Computed values

* Sn7S2SeTe4 (R3m): LDA unit cell volume (hexagonal axes) 1157 Å³, number of formula units Z 3